compound & symmetry & functional & result \\
\hline
Li$_5$CuO$_3$ & P2/m, no. 10 & r2SCANh & volume of the unit cell (Z = 1) 81.36 Å³ \\
ZrTi2Pd4Sb4 & I-42m & r²SCAN & unit cell volume (22 atoms) 478.9 Å³ \\